Computed values

We ran r2SCAN+U on Ra2SrNpO6 (space group P21/c) and found that its distance to the convex hull is 0.0 meV/atom and its density ρ is 8.13 g/cm3.

When Ir₄Si₅ (space group P4̄c2) is calculated with DFT-r2SCAN, the distance to the convex hull is 35 meV/atom, the atomization energy per atom is 6.44 eV atom⁻¹, the density ρ is 11.29 g/cm3 and the formation energy per atom including spin-orbit coupling is -0.658 eV atom⁻¹.

When ZnAg₄F₆ (space group P4/mnc) is calculated with DFT-r2SCAN, the distance to the convex hull is 54 meV/atom, the atomization energy per atom is 3.16 eV atom⁻¹ and the density ρ is 6.66 g/cm3.

We ran DFT-r2SCAN on AlRuFeNb (space group F4̄3m) and found that its distance to the convex hull is 36 meV/atom, its atomization energy per atom is 5.70 eV atom⁻¹ and its density ρ is 8.38 g/cm3.

When RbYbSiS4 (space group P212121) is calculated with r2SCAN+rVV10, the distance to the convex hull is 0.0 meV/atom, the atomization energy per atom is 4.41 eV atom⁻¹, the density ρ is 3.94 g/cm3 and the formation energy per atom including spin-orbit coupling is -1.537 eV atom⁻¹.

When ReHo₃O₇ (space group C222₁) is calculated with DFT-r2SCAN (remark: 4f levels left out), the distance to the convex hull is 27 meV/atom, the density ρ is 9.25 g/cm3 and the net moment of the non-4f electrons is 0.00 μB per formula unit.

We ran r2SCAN+rVV10 on PuAc₂Rb₃S₆ (space group C2/m) and found that its distance to the convex hull is 9 meV/atom, its atomization energy per atom is 4.79 eV atom⁻¹, its density ρ is 5.10 g/cm3 and its formation energy per atom including spin-orbit coupling is -2.090 eV atom⁻¹.

We ran r2SCAN+rVV10 on Cr₄AlLiTe₈ (space group F4̄3m) and found that its distance to the convex hull is 12 meV/atom, its atomization energy per atom is 3.43 eV atom⁻¹, its density ρ is 5.64 g/cm3 and its formation energy per atom including spin-orbit coupling is -0.541 eV atom⁻¹.

We ran r2SCAN+rVV10 on IrCs₂O₂Cl₄ (space group I4/mmm) and found that its distance to the convex hull is 102 meV/atom, its atomization energy per atom is 3.60 eV atom⁻¹, its density ρ is 4.32 g/cm3 and its formation energy per atom including spin-orbit coupling is -1.380 eV atom⁻¹.

We ran DFT-r2SCAN on silver chromate (space group I4̄2m) and found that its distance to the convex hull is 52 meV/atom, its atomization energy per atom is 4.06 eV atom⁻¹ and its density ρ is 4.59 g/cm3. In experiments on Ag2CrO4 (Pnma), the density is 5.62 g/cm³ (298 K).

We ran r2SCAN+U on NpAgTlBr₆ (space group P3̄1c) and found that its distance to the convex hull is 15 meV/atom and its density ρ is 5.17 g/cm3.

When Li₆NI₃ (space group I4/m) is calculated with DFT-r2SCAN, the distance to the convex hull is 15 meV/atom, the atomization energy per atom is 2.82 eV atom⁻¹, the density ρ is 3.36 g/cm3 and the formation energy per atom including spin-orbit coupling is -1.007 eV atom⁻¹.

We ran DFT-r2SCAN on SrYSi4N7 (space group P63mc) and found that its distance to the convex hull is 0.0 meV/atom, its atomization energy per atom is 5.94 eV atom⁻¹ and its density ρ is 4.18 g/cm3.

We ran DFT-r2SCAN on LuK₃Si₂O₇ (space group P6₃/mmc) and found that its distance to the convex hull is 0.0 meV/atom, its atomization energy per atom is 5.71 eV atom⁻¹ and its density ρ is 3.86 g/cm3.

When PbSnTe2 (space group P4/mmm) is calculated with r2SCAN+rVV10, the distance to the convex hull is 8 meV/atom, the atomization energy per atom is 3.27 eV atom⁻¹, the density ρ is 7.31 g/cm3 and the formation energy per atom including spin-orbit coupling is -0.330 eV atom⁻¹.

We ran r2SCAN+rVV10 on Ba2TeS (space group R3m) and found that its distance to the convex hull is 93 meV/atom, its atomization energy per atom is 4.70 eV atom⁻¹, its density ρ is 4.80 g/cm3 and its formation energy per atom including spin-orbit coupling is -2.186 eV atom⁻¹.

When IrLaF₆ (space group P3̄1c) is calculated with DFT-r2SCAN, the distance to the convex hull is 92 meV/atom, the atomization energy per atom is 4.97 eV atom⁻¹, the density ρ is 5.85 g/cm3 and the formation energy per atom including spin-orbit coupling is -2.946 eV atom⁻¹.

We ran r2SCAN+rVV10 on C₃H₈Cl₄N₂O₂W (space group P2₁/c) and found that its distance to the convex hull is 183 meV/atom, its atomization energy per atom is 4.23 eV atom⁻¹, its density ρ is 2.78 g/cm3 and its formation energy per atom including spin-orbit coupling is -0.691 eV atom⁻¹.

We ran DFT-r2SCAN on HfRu₂Si (space group Fm3̄m) and found that its distance to the convex hull is 0.0 meV/atom, its atomization energy per atom is 6.75 eV atom⁻¹, its density ρ is 11.69 g/cm3 and its formation energy per atom including spin-orbit coupling is -0.847 eV atom⁻¹.

We ran DFT-r2SCAN on Na2Ag2NpS4 (space group C2/m) and found that its distance to the convex hull is 41 meV/atom, its atomization energy per atom is 3.84 eV atom⁻¹, its density ρ is 5.19 g/cm3 and its formation energy per atom including spin-orbit coupling is -1.159 eV atom⁻¹.

When CrZnAs₂O₇ (space group P2₁/c) is calculated with r2SCAN+U, the distance to the convex hull is 123 meV/atom and the density ρ is 4.62 g/cm3.

We ran r2SCAN+rVV10 on Cs₂NaCmBr₆ (space group Fm3̄m) and found that its distance to the convex hull is 0.0 meV/atom, its atomization energy per atom is 3.62 eV atom⁻¹, its density ρ is 4.65 g/cm3, its total magnetization is 7 μB per formula unit and its formation energy per atom including spin-orbit coupling is -2.040 eV atom⁻¹.

We ran r2SCAN+rVV10 on γ-Sr₂GeSe₄ and found that its distance to the convex hull is 0.0 meV/atom, its atomization energy per atom is 4.19 eV atom⁻¹ and its density ρ is 4.66 g/cm3. In experiments on Sr2GeSe4 (Ama2), the density is 4.66 g/cm³ (orthorhombic, calculated from lattice parameters).

When C₁₄H₁₄N₄O₃ (space group P1̄) is calculated with r2SCAN+rVV10, the distance to the convex hull is 351 meV/atom, the atomization energy per atom is 4.87 eV atom⁻¹ and the density ρ is 1.49 g/cm3.